Computed values

When FrAlSi2O6 (space group C2221) is calculated with r2SCAN, the net moment is 0.0 μB/atom.
We ran rev-vdW-DF2 on tin(II) bromide iodide (space group #14) and found that its net moment is 0.0 μB/atom.
When bismuth telluride chloride (space group #186) is calculated with PBE, the net moment is 0.0 μB/atom.
When thallium antimony sulfide (space group #8) is calculated with HSE06, the net moment is 0.0 μB/atom.
We ran LDA on cubic zirconium trialuminide and found that its net moment is 0.0 μB/atom.
We ran r2SCAN+U on RbCrO2 (space group R-3m) (remark: the magnetic order is undecided) and found that its net moment is 0.8 μB/atom.
When CaSiB (space group #71) is calculated with r2SCAN, the net moment is 0.0 μB/atom.
We ran PBE on HgIn6Bi2 (space group #166) and found that its net moment is 0.0 μB/atom.
We ran PBE on Mn2NiP6 (space group #58) and found that its net moment is 0.0 μB/atom.
When Ir3PtBe4 (space group #229) is calculated with r2SCAN, the net moment is 0.0 μB/atom.
We ran r2SCAN+rVV10 on Ag2HgSe2 (space group P-3m1) and found that its net moment is 0.0 μB/atom.
When RbAuSnTe3 (space group P4cc) is calculated with r2SCAN+rVV10, the net moment is 0.0 μB/atom.
When Hf2Ni3Bi3 (space group Imm2) is calculated with LDA, the net moment is 0.0 μB/atom.
We ran r2SCAN+U on Li3CoCr2O6 (space group #12) and found that its net moment is 0.0 μB/atom.
We ran vdW-DF-cx on HgCdI4 (space group Pban) and found that its net moment is 0.0 μB/atom.
We ran PBE on Zr2InN (space group #194) and found that its net moment is 0.0 μB/atom.
When nickel trifluoride (space group #19) is calculated with r2SCAN+U, the net moment is 0.2 μB/atom.
We ran r2SCAN on YMoC2 (space group #62) and found that its net moment is 0.0 μB/atom.
When CsTaS3 (space group #194) is calculated with HSE06, the net moment is 0.0 μB/atom.
We ran PBEsol on SrPd3Cu2 (space group #191) and found that its net moment is 0.0 μB/atom.
We ran r2SCAN on Pr2Hf2O7 (space group Fd-3m) (remark: 4f moments left out) and found that its net moment is 0.0 μB/atom.
When hcp Hf (space group P63/mmc) is calculated with PBE, the net moment is 0.0 μB/atom.
When Mg3Fe3O8 (space group R-3m) is calculated with r2SCAN, the net moment is 0.4 μB/atom.
When Li4BrCl3 (space group #215) is calculated with r2SCAN, the net moment is 0.0 μB/atom.
We ran r2SCAN+rVV10 on Tl2PtSnS4 (space group #140) and found that its net moment is 0.0 μB/atom.
We ran HSE06 on SrSc2F8 (space group #12) and found that its net moment is 0.0 μB/atom.
When tungsten(VI) dichloride dioxide (space group #9) is calculated with HSE06+D3, the net moment is 0.0 μB/atom.
We ran r2SCAN on scheelite-type cesium pertechnetate and found that its net moment is 0.0 μB/atom.
We ran r2SCAN on MnTaN2 (space group #166) and found that its net moment is 1.0 μB/atom.
We ran PBE on YAuAl (space group #62) and found that its net moment is 0.0 μB/atom.
We ran r2SCAN+D4 on BC6N (space group #17) and found that its net moment is 0.0 μB/atom.
We ran PBE on CuZnMn3O8 (space group #8) and found that its net moment is 0.0 μB/atom.